PET-OMat-S (machine-learned potential) predicts that Nb₂V₃Tl (Amm2) has a unit cell volume of 201.0 Å³ and a number of atoms in the cell of 12. LDA gives CsPbF₃ (R3c) a unit cell volume (hexagonal axes, Z = 6) of 608.1 Å³. r2SCAN predicts that TiCo₃Ga₂ (P4/mmm) has a unit cell volume of 73.32 Å³ and a number of atoms in the cell of 6. MS-B86bl gives Sr₂PtZn (P4/mmm) a unit cell volume (Z = 1) of 110.6 Å³ and a volume per atom of 27.66 Å³. HSE12s gives GeSi7C2 (R3m) a unit cell volume (hexagonal axes) of 486.5 Å³ and a number of formula units Z of 3. MACE-MPA-0 (machine-learned potential) gives SrMg₂O₃ (Immm) a unit cell volume of 150.9 Å³ and a number of formula units Z of 2. HSE06 predicts that Rb4OBr2 (I4/mmm) has a unit cell volume of 521.2 Å³, a number of formula units Z of 2 and a volume per atom of 37.23 Å³. MACE-MPA-0 (machine-learned potential) predicts that Ni₃PdTe₈ (C2/m) has a unit cell volume of 576.2 Å³ and a number of formula units Z of 2. PET-OMat-S (machine-learned potential) predicts that TiNi₅ (Cmmm) has a unit cell volume of 136.6 Å³ and a number of atoms in the cell of 12. r2SCAN+rVV10+SOC predicts that InGa₃S₄ (P3m1) has a unit cell volume of 181.1 Å³ and a number of formula units Z of 1. r2SCAN predicts that WPd₄ (I4/m) has a unit cell volume (10 atoms) of 148.0 Å³. r2SCAN0 gives CeRu4Sb12 (Im-3) a unit cell volume of 789.5 Å³ and a number of atoms in the cell of 34. r2SCAN-L gives ScNbC₂ (R3̄m) a unit cell volume (hexagonal axes, 12 atoms) of 141.3 Å³. r2SCAN gives 15R-ZnS (R3m) a unit cell volume (hexagonal axes) of 587.5 Å³ and a number of formula units Z of 15. r2SCAN+U predicts that CsNiFeF₆ (Imma) has a unit cell volume of 558.4 Å³, a number of atoms in the cell of 36 and a volume per atom of 15.51 Å³. r2SCAN gives HfMg₅ (Cmmm) a unit cell volume of 263.2 Å³, a number of atoms in the cell of 12 and a volume per atom of 21.93 Å³. PBEsol predicts that In3AlSb4 (P-43m) has a unit cell volume of 264.9 Å³ and a number of formula units Z of 1. r2SCAN gives NaYAsBr (R3m) a unit cell volume (hexagonal axes, 12 atoms) of 328.3 Å³ and a volume per atom of 27.36 Å³. r2SCAN gives InGa3Al2P6 (Cm) a unit cell volume (Z = 2) of 509.2 Å³. r2SCAN predicts that MnSn₃ (P1̄) has a unit cell volume (8 atoms) of 193.5 Å³. r2SCAN+rVV10 gives CsSnSb (P63mc) a unit cell volume (6 atoms) of 244.3 Å³. Stillinger-Weber (force field) gives Hg8SeS3Te4 (P3m1) a unit cell volume (16 atoms) of 471.5 Å³. PBEsol predicts that InAlAsSb (Pmm2) has a unit cell volume of 113.5 Å³, a number of atoms in the cell of 4 and a volume per atom of 28.37 Å³. PET-OMat-S (machine-learned potential) gives YCd₂ (P6/mmm) a unit cell volume (3 atoms) of 74.76 Å³.